DFT results

- orthorhombic Cu₃In (Pmmn, orthorhombic): DFT-r2SCAN CIELAB lightness L* 82, a* coordinate in CIELAB color space 21, b* coordinate in CIELAB colour space 19, C* 28
- tetragonal SrPd₁₂ (I4/mmm, tetragonal): DFT-r2SCAN CIELAB lightness L* 82, a* coordinate in CIELAB color space -1, b* coordinate in CIELAB colour space 2, C* 2
- LiY6Al5 (Cmmm): DFT-r2SCAN CIELAB lightness L* 81, a* coordinate in CIELAB color space 0.00, b* coordinate in CIELAB colour space 3, C* 3
- tetragonal TiVW (P4/nmm, tetragonal): DFT-r2SCAN CIELAB lightness L* 79, a* coordinate in CIELAB color space 0.00, b* coordinate in CIELAB colour space 4, C* 4
- monoclinic ScNb₅Ru₆ (P2/m, monoclinic): DFT-r2SCAN CIELAB lightness L* 80, a* coordinate in CIELAB color space -2, b* coordinate in CIELAB colour space -2, C* 2
- Ba3InSb2O9 (P-3m1): DFT-r2SCAN CIELAB lightness L* 29, a* coordinate in CIELAB color space 13, b* coordinate in CIELAB colour space -4, C* 13
- hexagonal CeNi₂Al₃ (P6/mmm, hexagonal): DFT-r2SCAN CIELAB lightness L* 72, a* coordinate in CIELAB color space 5, b* coordinate in CIELAB colour space -4, C* 6
- Ba2CaSn2 (C2/m): DFT-r2SCAN CIELAB lightness L* 75, a* coordinate in CIELAB color space -1, b* coordinate in CIELAB colour space 1, C* 1